Simulation summary

When amorphous Al₀.₈₆Hf₀.₁₄O₁.₅₇ is calculated with r²SCAN+rVV10 (remark: a learned potential made the glass), the vibrational entropy at 300 K is 1.68 k_B per atom and the zero-point energy (ZPE) is 87.7 meV per atom.

When Mo₂Fe₃Ni (P6₃/mmc) is calculated with r2SCAN, the energy above the hull (EAH) is 150 meV per atom, the atomisation energy per atom is 4.88 eV per atom, the N(E_F) is 1.06 per eV per atom, the band-structure Sommerfeld coefficient γ_band is 14.94 mJ/(mol K²) and the theoretical density is 9.22 g/cm³.

When Ca₂AuGa₃ (Cm) is calculated with r2SCAN, the energy above the hull (EAH) is 5 meV per atom, the atomisation energy per atom is 3.37 eV per atom, the N(E_F) is 0.40 per eV per atom, the band-structure Sommerfeld coefficient γ_band is 5.70 mJ/(mol K²), the theoretical density is 6.37 g/cm³ and the heat of formation with spin-orbit effects included is -0.693 eV per atom.

When amorphous Bi₀.₅₈W₀.₁₈Nb₀.₁₂Ta₀.₁₂O₂.₀₁ is calculated with r²SCAN+rVV10 (remark: a learned potential made the glass), the vibrational entropy at 300 K is 3.04 k_B per atom and the zero-point energy (ZPE) is 61.0 meV per atom.

When AuAl with Cu on 4 of 12 Au sites is calculated with r2SCAN (remark: it fails the test of stability), the volume change on formation from the elements is 1.38 %, the formation energy (E_form) is -0.312 eV/atom and the ΔE vs. competing phases is 0.074 eV/atom.

When SrLaZnGa (F-43m) is calculated with r2SCAN, the energy above the hull (EAH) is 75 meV per atom, the atomisation energy per atom is 2.90 eV per atom, the N(E_F) is 0.45 per eV per atom, the band-structure Sommerfeld coefficient γ_band is 4.24 mJ/(mol K²) and the theoretical density is 5.40 g/cm³.

We ran r2SCAN on Ba₈Sr₆Ni (R3̄) and found that its energy above the hull (EAH) is 18 meV per atom, its atomisation energy per atom is 2.12 eV per atom, its N(E_F) is 0.84 per eV per atom, its band-structure Sommerfeld coefficient γ_band is 29.7 mJ/(mol K²) and its theoretical density is 3.16 g/cm³.

We ran r2SCAN on Bi₂MgPdO₆ (P2₁/c) and found that its vibrational contribution to the entropy at 50 K is 20 J/(mol K), its vibrational contribution to the entropy at 100 K is 62 J/(mol K), its vibrational contribution to the entropy at 200 K is 149 J/(mol K), its vibrational contribution to the entropy at 298 K is 222 J/(mol K), its vibrational contribution to the entropy at 600 K is 376 J/(mol K) and its vibrational contribution to the entropy at 1000 K is 499 J/(mol K).

When Ba₃Zn₉Al₂ (Immm) is calculated with r2SCAN, the energy above the hull (EAH) is 96 meV per atom, the atomisation energy per atom is 2.07 eV per atom, the N(E_F) is 0.41 per eV per atom, the band-structure Sommerfeld coefficient γ_band is 13.4 mJ/(mol K²) and the theoretical density is 5.46 g/cm³.

We ran r2SCAN on MnRh₅ (Cmmm) and found that its energy above the hull (EAH) is 18 meV per atom, its atomisation energy per atom is 5.22 eV per atom, its N(E_F) is 1.02 per eV per atom, its band-structure Sommerfeld coefficient γ_band is 14.40 mJ/(mol K²) and its theoretical density is 11.47 g/cm³.

We ran r2SCAN on Y₂PdGe (P2₁/m) and found that its energy above the hull (EAH) is 8 meV per atom, its atomisation energy per atom is 5.03 eV per atom, its N(E_F) is 0.17 per eV per atom, its band-structure Sommerfeld coefficient γ_band is 1.56 mJ/(mol K²) and its theoretical density is 6.44 g/cm³.

We ran PBEsol+DMFT at 600 K on SnV₂O₆ (P3̄1m) and found that its magnetic-ion share of the DMFT DOS at the gap edge where that share is smaller (0 if gapless or if a wide band sets the gap) is 0.00 % and its electronic heat capacity coefficient by DMFT is 55.8 mJ/(mol K²).

We ran PBEsol+DMFT on FeNi7B4 (Cmm2) and found that its Sommerfeld parameter γ is 37.13 mJ/(mol K²).

When pyrochlore Ca₂Ir₂O₇ is calculated with r2SCAN, the energy above the hull (EAH) is 0.0 meV per atom, the atomisation energy per atom is 5.28 eV per atom, the N(E_F) is 0.44 per eV per atom, the band-structure Sommerfeld coefficient γ_band is 11.4 mJ/(mol K²), the theoretical density is 7.24 g/cm³ and the heat of formation with spin-orbit effects included is -1.824 eV per atom.

When LiCrUSe₄ (Imma) is calculated with r2SCAN, the energy above the hull (EAH) is 32 meV per atom, the atomisation energy per atom is 4.23 eV per atom, the N(E_F) is 0.03 per eV per atom, the band-structure Sommerfeld coefficient γ_band is 0.49 mJ/(mol K²), the theoretical density is 5.86 g/cm³ and the heat of formation with spin-orbit effects included is -1.280 eV per atom.

When AgGaSn (P4/nmm) is calculated with r2SCAN, the energy above the hull (EAH) is 135 meV per atom, the atomisation energy per atom is 2.86 eV per atom, the N(E_F) is 0.36 per eV per atom, the band-structure Sommerfeld coefficient γ_band is 2.55 mJ/(mol K²), the theoretical density is 7.89 g/cm³ and the heat of formation with spin-orbit effects included is 0.131 eV per atom.

When ScCo₃C (Pm3̄m) is calculated with r2SCAN, the C_V at 50 K is 17.5 J/(mol K), the C_V at 100 K is 56.0 J/(mol K), the C_V at 200 K is 90.5 J/(mol K), the C_V at 298 K is 104.5 J/(mol K), the C_V at 600 K is 118.5 J/(mol K) and the C_V at 1000 K is 122.5 J/(mol K).

We ran r²SCAN+rVV10 on Ag2CdSnTe2Se2 (Fmm2) and found that its energy above the hull (EAH) is 49 meV per atom, its atomisation energy per atom is 2.98 eV per atom, its N(E_F) is 0.004 per eV per atom, its band-structure Sommerfeld coefficient γ_band is 0.08 mJ/(mol K²), its theoretical density is 5.89 g/cm³ and its heat of formation with spin-orbit effects included is -0.286 eV per atom.

We ran r2SCAN on La₃Pd₄Ga₄ (Immm) and found that its energy above the hull (EAH) is 17 meV per atom, its atomisation energy per atom is 4.46 eV per atom, its N(E_F) is 0.69 per eV per atom, its band-structure Sommerfeld coefficient γ_band is 17.8 mJ/(mol K²) and its theoretical density is 7.86 g/cm³.

We ran first-order quasi-harmonic phonons in HSE06 (with r²SCAN's k-mesh correction) on CaPdAlSi₂ (I4̄m2) and found that its average linear thermal expansion coefficient at 300 K (HSE06) is 14.2 ppm/°C, its mean linear thermal expansion coefficient from 300 to 1000 K calculated with HSE06 is 15.2 ppm/°C, its thermodynamic Grüneisen parameter at 300 K calculated with the HSE06 hybrid functional is 1.95, its HSE06 thermal pressure coefficient at 300 K is 4.10 MPa/K, its K_R (300 K, HSE06) is 92.9 GPa and its heat capacity at constant pressure at 300 K by HSE06 is 115.0 J/(mol K).

When Mg3PtGa3Ge2 (P-62m) is calculated with r2SCAN, the energy above the hull (EAH) is 7 meV per atom, the atomisation energy per atom is 3.40 eV per atom, the N(E_F) is 0.17 per eV per atom, the band-structure Sommerfeld coefficient γ_band is 3.51 mJ/(mol K²), the theoretical density is 6.53 g/cm³ and the heat of formation with spin-orbit effects included is -0.391 eV per atom.

When CoRu₇ (Fm3̄m) is calculated with PBEsol+DMFT, the Sommerfeld parameter γ is 24.272 mJ/(mol K²).

We ran r2SCAN on Sr₂UNpN₆ (C2/m) and found that its energy above the hull (EAH) is 77 meV per atom, its atomisation energy per atom is 5.39 eV per atom, its N(E_F) is 0.47 per eV per atom, its band-structure Sommerfeld coefficient γ_band is 11.0 mJ/(mol K²), its theoretical density is 8.12 g/cm³ and its heat of formation with spin-orbit effects included is -1.239 eV per atom.

When Y₂Pt₃InAl₄ (P4̄m2) is calculated with r2SCAN, the energy above the hull (EAH) is 73 meV per atom, the atomisation energy per atom is 5.22 eV per atom, the N(E_F) is 0.51 per eV per atom, the band-structure Sommerfeld coefficient γ_band is 12.0 mJ/(mol K²), the theoretical density is 8.57 g/cm³ and the heat of formation with spin-orbit effects included is -1.009 eV per atom.

When Ca₄Ta₆O₁₉ (I23) is calculated with r2SCAN, the vibrational contribution to the entropy at 50 K is 67 J/(mol K), the vibrational contribution to the entropy at 100 K is 186 J/(mol K), the vibrational contribution to the entropy at 200 K is 423 J/(mol K), the vibrational contribution to the entropy at 298 K is 624 J/(mol K), the vibrational contribution to the entropy at 600 K is 1058 J/(mol K) and the vibrational contribution to the entropy at 1000 K is 1409 J/(mol K).

When HfPtRhIn (F4̄3m) is calculated with PBEsol+DMFT, the Sommerfeld parameter γ is 5.420 mJ/(mol K²).

We ran r2SCAN on Mo₂Rh₆Pt (C2/m) and found that its energy above the hull (EAH) is 58 meV per atom, its atomisation energy per atom is 5.71 eV per atom, its N(E_F) is 0.89 per eV per atom, its band-structure Sommerfeld coefficient γ_band is 18.90 mJ/(mol K²), its theoretical density is 13.05 g/cm³ and its heat of formation with spin-orbit effects included is -0.197 eV per atom.

When Cu2ZnGeSe2S2 (C2) is calculated with harmonic phonons in HSE06 (as a correction to r²SCAN's), the vibrational entropy at 298 K (HSE06) is 267.2 J/(mol K), the heat capacity at 298 K in the harmonic approximation (HSE06) is 184.8 J/(mol K), the high-to-low edge ratio of the lowest-lying vibrational band gap with the HSE06 hybrid functional (1 for a gapless spectrum) is 1.1, the highest Γ-point phonon frequency without LO-TO splitting (HSE06) is 369 cm^-1, the largest imaginary phonon frequency (HSE06, given as negative, 0 if none) is 0 cm^-1 and the lowest ω_opt(Γ) from HSE06 (< 0 if imaginary) is 70 cm^-1.

When Sc₄Ti₂N₃S₃ (C2/c) is calculated with r2SCAN, the energy above the hull (EAH) is 90 meV per atom, the atomisation energy per atom is 6.05 eV per atom, the N(E_F) is 0.28 per eV per atom, the band-structure Sommerfeld coefficient γ_band is 8.0 mJ/(mol K²) and the theoretical density is 4.23 g/cm³.

When Y₂RhIrGa (Imm2) is calculated with r2SCAN, the energy above the hull (EAH) is 0.0 meV per atom, the atomisation energy per atom is 5.67 eV per atom, the N(E_F) is 0.50 per eV per atom, the band-structure Sommerfeld coefficient γ_band is 5.95 mJ/(mol K²), the theoretical density is 9.00 g/cm³ and the heat of formation with spin-orbit effects included is -0.930 eV per atom.

We ran r2SCAN on BaCo₂Sn₂ (C2/c) and found that its energy above the hull (EAH) is 280 meV per atom, its atomisation energy per atom is 3.74 eV per atom, its N(E_F) is 0.45 per eV per atom, its band-structure Sommerfeld coefficient γ_band is 5.35 mJ/(mol K²), its theoretical density is 6.70 g/cm³ and its heat of formation with spin-orbit effects included is -0.139 eV per atom.

We ran PBEsol+DMFT on ScTiSnN (P6₃mc) and found that its Sommerfeld parameter γ is 4.748 mJ/(mol K²).